Formula, Symmetry, Functional, Remark, Total spin moment per formula unit [μB]
Al4As4MgTe, Pmn21, r²SCAN+rVV10, -, 0.00
Co3CuNi4, P2/m, revTPSS, another spin order may be lower, 7.80